{"compound": "NaTi2N3", "space_group": "Cmc21", "method": "DFT-r2SCAN", "cell volume [Å³]": 322.8, "number of formula units Z": 4}
{"compound": "Y2O2(O2)", "space_group": "C2/m", "method": "DFT-r2SCAN", "volume of the conventional unit cell (Z = 2) [Å³]": 154.7}
{"compound": "tetragonal MgCoPb", "space_group": "#129", "method": "DFT-PBEsol", "volume of the unit cell (Z = 2) [Å³]": 111.3, "volume per atom [Å³]": 18.56}
{"compound": "half-Heusler ZrCoSb", "space_group": "#216", "method": "r²SCAN+rVV10", "cell volume V [Å³]": 221.2, "number of formula units Z": 4, "volume per atom [Å³]": 18.43}
{"compound": "tetragonal Ta₂NbC₃", "space_group": "#129", "method": "DFT-r2SCAN", "unit-cell volume (12 atoms) [Å³]": 134.0, "volume per atom [Å³]": 11.17}
{"compound": "Fe2Co3Pt", "space_group": "P4mm", "method": "DFT-r2SCAN", "conventional cell volume [Å³]": 72.66, "number of formula units Z": 1}
{"compound": "tetragonal TaNi₅Te₂", "space_group": "#139", "method": "DFT-r2SCAN", "volume of the unit cell (16 atoms) [Å³]": 270.6}
{"compound": "hexagonal silver cyanide", "space_group": "#183", "method": "PET-MAD-S 1.6+D3(BJ) (machine-learned potential)", "remark": "doubtful: it relaxed to a cell whose proportions differ from the given one's by over 8%", "cell volume (3 atoms) [Å³]": 50.99}
{"compound": "cubic LiLu₄GaS₈", "space_group": "#216", "method": "DFT-PBEsol", "cell volume V [Å³]": 1244, "number of atoms in the cell": 56, "volume per atom [Å³]": 22.21}
{"compound": "LiV7As8", "space_group": "C2/m", "method": "DFT-r2SCAN", "unit cell volume [Å³]": 525.8, "number of atoms in the cell": 32}
{"compound": "Bi3InTe4", "space_group": "R-3m", "method": "r²SCAN+rVV10", "volume of the unit cell (hexagonal axes, 48 atoms) [Å³]": 1606}
{"compound": "LaCuO3", "space_group": "R-3c", "method": "r²SCAN+D3(BJ)", "volume of the unit cell (hexagonal axes) [Å³]": 339.8, "number of formula units Z": 6, "volume per atom [Å³]": 11.33}
{"compound": "Na2MgZrSe4", "space_group": "P2/m", "method": "MS0", "unit cell volume (Z = 1) [Å³]": 184.9}
{"compound": "monoclinic Hf₂Zr₃O₁₀", "space_group": "#12", "method": "SevenNet-0 (machine-learned potential)", "unit cell volume [Å³]": 335.3, "number of formula units Z": 2}
{"compound": "rhombohedral In₂GaAlO₆", "space_group": "#146", "method": "DFT-PBE", "volume of the conventional unit cell (hexagonal axes) [Å³]": 331.2, "number of formula units Z": 3, "volume per atom [Å³]": 11.04}
{"compound": "tetragonal MoRh₂Al₃", "space_group": "#123", "method": "DFT-r2SCAN", "volume of the unit cell [Å³]": 83.01, "number of formula units Z": 1}
{"compound": "Ba4ZnGaN4", "space_group": "C2/m", "method": "optB86b-vdW", "conventional cell volume [Å³]": 441.2, "number of formula units Z": 2, "volume per atom [Å³]": 22.06}
{"compound": "ScIn3AlGaN6", "space_group": "Cm", "method": "DFT-PBEsol", "unit-cell volume (24 atoms) [Å³]": 328.3}
{"compound": "tetragonal SrAl₄", "space_group": "#139", "method": "DFT-r2SCAN", "cell volume V (Z = 2) [Å³]": 222.0, "volume per atom [Å³]": 22.20}
{"compound": "rhombohedral CsRb₄CuSb₂", "space_group": "#166", "method": "DFT-r2SCAN", "volume of the conventional unit cell (hexagonal axes) [Å³]": 979.6, "number of atoms in the cell": 24}
{"compound": "trigonal HfNbCN", "space_group": "#156", "method": "PET-OMat-S (machine-learned potential)", "volume of the conventional unit cell [Å³]": 47.78, "number of atoms in the cell": 4}
{"compound": "rhombohedral Ga₃B₂P₅", "space_group": "#160", "method": "DFT-r2SCAN", "cell volume (hexagonal axes) [Å³]": 502.0, "number of atoms in the cell": 30}
{"compound": "CdHgTe2", "space_group": "I-42d", "method": "vdW-DF3-opt2", "cell volume V (16 atoms) [Å³]": 570.0}
{"compound": "monoclinic Ni₃In₂Sb₂", "space_group": "#8", "method": "MACE-MPA-0 (machine-learned potential)", "unit cell volume [Å³]": 257.6, "number of formula units Z": 2}